Crystal  Symmetry  System  Theory  Result
Ba$_{2}$CaO$_{3}$  P$\bar{3}$m1, trigonal  $\mathrm{Zn_{i}}$  the study of a defect (r²SCAN, against HSE06's band edges)  E$_{f}$(defect) at E$_{F}$ = (E$_{V}$ + E$_{C}$)/2 for the most favorable chemical potentials -0.10 eV; energy to form the interstitial from its elemental reservoir at a mid-gap Fermi level -0.19 eV
MgO  Fm-3m  N on O's site  the study of a defect (r²SCAN, against HSE06's band edges)  E$_{f}$(defect) at E$_{F}$ = (E$_{V}$ + E$_{C}$)/2 for the most favorable chemical potentials 1.19 eV
Al2Te3  P61  Sb on Te's site  the study of a defect (r²SCAN+rVV10, against HSE06's band edges)  E$_{f}$(defect) at E$_{F}$ = (E$_{V}$ + E$_{C}$)/2 for the most favorable chemical potentials 0.85 eV